{"compound": "triclinic Sn17Te7S24Cl20", "space_group": "P1, No. 1", "method": "r2SCAN+rVV10 with the gap of HSE06, with independent particles", "Im(ñ) of the film at 193 nm": 1.42, "thin-film refractive index (n) at λ = 193 nm": 2.16}